When Sc2ZrZn9 (R-3m) is calculated with DFT (r2SCAN), the volume is 15.9 Å^3/atom. When BaCa2Ir (Cmcm) is calculated with r2SCAN+rVV10, the spectral width of the hyperbolic regime is 0.00 eV and the mean imaginary part of the interband dielectric function from 800 to 2500 nm is 21.